Computed values

At the r²SCAN+rVV10 level, Ba2RhCuN (space group P4/mmm) shows a field gradient Vzz (Ba) of -23.9 ×10²¹ V/m², a field gradient's asymmetry (Ba) of 0.02, a quadrupole coupling size (Ba) of 137 MHz, a highest NQR line (Ba) of 68.3 MHz, a field gradient Vzz (Rh) of -17.2 ×10²¹ V/m² and a field gradient's asymmetry (Rh) of 0.00.
At the DFT-r2SCAN level, Sr2Pd3CuSb4 (space group P-4m2) shows a field gradient Vzz (Sr) of 1.58 ×10²¹ V/m², a field gradient's asymmetry (Sr) of 0.56, a quadrupole coupling size (Sr) of 11.6 MHz, a highest NQR line (Sr) of 1.89 MHz, a field gradient Vzz (Cu) of -0.37 ×10²¹ V/m² and a field gradient's asymmetry (Cu) of 0.00.